Computed values

compound, space group, system, method, result
Co3PdB2, "Fmm2, #42", spins alternating (100) planes, PBE, magnetic moment 0.00 μB per atom
brownmillerite Sr2MnAlO5, -, -, r2SCAN+U, density 4.75 g/cm³; energy above competing phases 1 meV/atom
Mg2ZnCl6, "P-31m, #162", -, "r2SCAN+U, scaled to measurement", energy of Mn²⁺'s emission from r2SCAN+U 1.88 eV
Li2ZrN2, P-3m1, +1.6% biaxial strain in the (0001) plane, GW (G₀W₀@PBEsol), calculated band gap 2.77 eV